First-principles data

compound	space group	theory	result
zinc-blende InP	-	GGA-PBE	unit cell volume (8 atoms) 211.6 Å³
fcc Ir	Fm-3m	LAK	volume of the conventional unit cell (4 atoms) 58.55 Å³